La$_{2}$GeI$_{2}$ (R$\bar{3}$m), isolated sheet, 1-layer by HISS → computed smallest direct gap 0.954 eV, hole mass (harmonic mean over directions) 0.587 m_e
ScAlN2 (C2/m), on the lattice of GaAlN2 by r²SCAN0 → computed band gap 2.7 eV
BaInBi (P3m1) by hybrid DFT (HSE06) → computed least direct gap 0.69 eV, computed band gap with spin-orbit coupling 0.28 eV, computed least direct gap with spin-orbit coupling 0.30 eV
Hf$_{2}$TiTe$_{6}$ (P$\bar{3}$m1), (0001) biaxial strain, ε$_{∥}$ = +2%, ε$_{⊥}$ = 0 by r²SCAN+D3(BJ) (remark: doubtful) → energy relative to the unstrained cell 7.285 meV/atom
BaLaAuSeS$_{2}$ (Cmcm), N on the Se site by hybrid DFT (HSE06) → transition level above valence band (0/-1) 0.54 eV, transition level below conduction band (0/-1) 1.90 eV
LaHfTaIr2 (I-4m2) by DFT (r2SCAN) → shear modulus 48.6 GPa, Young's modulus 132 GPa, Poisson ratio 0.36, density 13.5 g/cm³, hydrostatic bulk modulus 151 GPa, universal anisotropy index 0.43
BaMgZn$_{2}$In$_{2}$ (P$\bar{3}$m1) by DFT (r2SCAN) → permittivity at 633 nm (ε1) -7.2, permittivity at 633 nm (ε2) 31
ZrTa$_{3}$Fe$_{8}$ (R3m) by DFT (r2SCAN) → states at the Fermi level 0.87 per eV per atom
Gd$_{1.75}$Y$_{0.25}$O$_{3}$ (Ia$\bar{3}$), random-alloy phase by DFT (r2SCAN) → volume 16 Å³ per atom
copper(100) (Fm$\bar{3}$m) deposited on zirconia(001) (P4$_{2}$/nmc) by r²SCAN+rVV10 → shortest distance across 2.10 Å, interface dipole 0.325 eV
Si$_{0.7}$Ge$_{0.16}$B$_{0.14}$O$_{1.93}$ glass by r²SCAN+rVV10 (remark: a learned potential made the glass) → density 2.442 g/cm³, Young's modulus 56.042 GPa, mean coordination of the cations 3.854, mean bond length 1.614 Å, formation energy -2.707 eV/atom
Ti2FeIrSb2 (R3m) by DFT (r2SCAN) → states at the Fermi level per eV per atom of its element (Ti 3d) 0.46, states at the Fermi level per eV per atom of its element (Fe 3d) 0.93, states at the Fermi level per eV per atom of its element (Ir 5d) 0.12, states at the Fermi level per eV per atom of its element (Sb 5s) 0.004, states at the Fermi level per eV per atom of its element (Sb 5p) 0.087
C$_{17}$H$_{13}$ClO$_{2}$ (P2$_{1}$) by r²SCAN+rVV10 → energy above hull 239 meV/atom, cohesive energy 5.19 eV/atom, density 1.45 g/cm³
Pu7PBr12 (R-3) by r²SCAN+U → computed band gap with spin-orbit coupling 0.00 eV
Ra$_{2}$SrRuO$_{6}$ (Fm$\bar{3}$m), 99Ru Mössbauer parameters by DFT (r2SCAN) → isomer shift against Ru metal (Ru) 0.35 mm/s, quadrupole coupling (Ru) -0.50 mm/s, field gradient Vzz (Ru) -6.50 ×10²¹ V/m², field gradient's asymmetry (Ru) 0.00
SrGa$_{4}$Se$_{7}$ (Pmn2$_{1}$) by r²SCAN+rVV10 → energy above hull 43 meV/atom, cohesive energy 3.72 eV/atom, density 4.89 g/cm³
ordered Na$_{0.5}$Li$_{0.5}$TiO$_{2}$ (P1) by r²SCAN+U → electron density of states mass 1.7 m_e, effective density of conduction states at 300 K 5.5e+19 per cm³, distance to the next conduction band of its spin 0.60 eV, hole mass 10 m_e, hole density of states mass 9.3 m_e, effective density of valence states at 300 K 7.1e+20 per cm³
NH$_{4}$La(SO$_{4}$)$_{2}$ (ammonium lanthanum sulfate) (P2$_{1}$/m), hole-type charge carriers by r²SCAN + spin-orbit coupling (remark: The holes are so heavy that they may hop rather than move in bands, which the calculation assumes) → highest power factor over relaxation time (600 K) 8.9 ×10¹⁰ W/(m K² s), highest power factor over relaxation time (900 K) 9.5 ×10¹⁰ W/(m K² s)
CsBe$_{2}$SbCl$_{8}$ (R$\bar{3}$) by r²SCAN+rVV10 shifted to the HSE06 gap → refractive index at 589 nm (across c) 1.98, refractive index at 589 nm (along c) 2.00
K$_{2}$YO$_{6}$I (Fm$\bar{3}$m), +3% isotropic strain within the (001) plane by DFT (PBEsol) → lowest optical phonon at the zone centre (negative if imaginary) 98.96 cm⁻¹
SrMg$_{2}$Sb$_{2}$O$_{8}$ (R$\bar{3}$) by DFT (PBEsol) → computed band gap 1.7 eV
BaCuSnAs2 (C2/m) by hybrid DFT (HSE06) → computed band gap with spin-orbit coupling 0.00 eV
K2Os(NO)(NO2)2Cl3 (P21/m) by DFT (r2SCAN) → formation energy -1.0 eV per atom
orthorhombic InS (Pnnm) by r²SCAN+U+rVV10 with the gap of HSE06, with independent particles → film's extinction coefficient k at 193 nm 1.96, film's refractive index n at 193 nm 1.91
Si2CGe (Cmm2), +1% uniaxial strain along [001] by GFN1-xTB (tight binding) → density of states within about 0.4 eV of the Fermi level 0.058 states/eV per atom
TiFe2Ir (F-43m) by DFT (r2SCAN) → states at Fermi level with spin-orbit coupling 0.37 per eV per atom, cohesive energy with spin-orbit coupling 5.49 eV/atom
CsLuCdTe$_{3}$ (Cmcm), hole-type charge carriers by r²SCAN + spin-orbit coupling → highest power factor over relaxation time (300 K) 4.1 ×10¹⁰ W/(m K² s), highest power factor over relaxation time (600 K) 11 ×10¹⁰ W/(m K² s), highest power factor over relaxation time (900 K) 17 ×10¹⁰ W/(m K² s)
SrMgPt2Ga2 (P-3m1) by DFT (r2SCAN) → quadrupole coupling size (Mg) 4.53 MHz, highest NQR line (Mg) 1.36 MHz, field gradient Vzz (Ga) 8.21 ×10²¹ V/m², field gradient's asymmetry (Ga) 0.00, quadrupole coupling size (Ga) 33.9 MHz, highest NQR line (Ga) 17.0 MHz
MgRuSb (P4/nmm) by DFT (r2SCAN) → electrons per atom (filled shells, Ru 4d) 7.8, band centre from the Fermi level (filled shells, Ru 4d) -2.40 eV, electrons per atom (filled shells, Sb 5s) 1.6, band centre from the Fermi level (filled shells, Sb 5s) -10.28 eV, electrons per atom (filled shells, Sb 5p) 3.8, band centre from the Fermi level (filled shells, Sb 5p) -3.93 eV
SrZnCr$_{2}$O$_{8}$ (R$\bar{3}$) by DFT (r2SCAN) → rms displacement along one axis at 298 K (Sr) 0.129 Å, rms displacement along one axis at 298 K (Zn) 0.098 Å, rms displacement along one axis at 298 K (Cr) 0.084 Å, rms displacement along one axis at 298 K (O) 0.112 Å
Ba$_{3}$PdGa$_{3}$ (Cmcm) by DFT (r2SCAN) → interband ε2 (0.5 eV) 44, interband ε2 (0.75 eV) 29, interband ε2 (1 eV) 24, interband ε2 (1.25 eV) 19, interband ε2 (1.5 eV) 19, interband ε2 (2 eV) 15
Y$_{4}$NiCr$_{3}$O$_{12}$ (P$\bar{1}$) by r²SCAN+U → electron mass (at 11° from b) 1.3 m_e, electron mass (at 11° from the normal to the bc plane) 9.7 m_e